DFT results

rhombohedral GeCr2SiS6 [R3] by r²SCAN+rVV10 (remark: not the ground state) => conventional cell volume (hexagonal axes, 30 atoms) 575.8 Å³
monoclinic LaYTi2O6 (lanthanum yttrium titanium oxide) [Pm] by SevenNet-l3i5 (machine-learned potential) (remark: doubtful: it relaxed to a cell whose proportions differ from the given one's by over 8%) => volume of the conventional unit cell 135.3 Å³, number of formula units Z 1
Mn16O31S [Fmm2] by r²SCAN+U => volume of the conventional unit cell (Z = 4) 1818 Å³
IrCuAl2 [P4/mmm] by DFT (PBEsol) => cell volume V (4 atoms) 52.89 Å³
orthorhombic CaZrAs2Si2 [Imm2] by DFT (PBE) => unit-cell volume (Z = 2) 249.5 Å³
tetragonal Hf-Ru compound Hf2Ru [P4/mmm] by PET-OMat-S (machine-learned potential) => unit cell volume 112.2 Å³, number of atoms in the cell 6
tetragonal HfSiO4 (hafnium(IV) silicate) [I-4m2] by mBEEF => volume of the unit cell (12 atoms) 133.1 Å³
BaSrMn2O6 [P-6m2] by PET-OMat-S (machine-learned potential) (remark: not the ground state) => cell volume V 137.6 Å³, number of atoms in the cell 10
hexagonal Fe-Co compound FeCo9 [P-6m2] by PET-OMat-S (machine-learned potential) => cell volume V (Z = 1) 107.9 Å³
monoclinic Cs4Bi2CuCl12 (cesium bismuth copper chloride) [C2/m] by r²SCAN+rVV10 => conventional cell volume (38 atoms) 1155 Å³
cubic Ba-Pt-Ag compound Ba2PtAg [Fm-3m] by r2SCAN meta-GGA => volume of the unit cell 482.2 Å³, number of formula units Z 4
Cu4Ga3 [R3m] by r2SCAN meta-GGA => unit-cell volume (hexagonal axes) 288.5 Å³, number of formula units Z 3